Calculated properties

Q: What does r2SCAN+rVV10 give for Ca5In4Sb5 (P4nc)?
A: The Vzz at the In nucleus is 11.2 ×10²¹ V/m², the In quadrupolar asymmetry parameter ηQ is 0.35, the In quadrupolar coupling magnitude is 209 MHz and the highest nuclear quadrupole resonance frequency of indium is 34.5 MHz.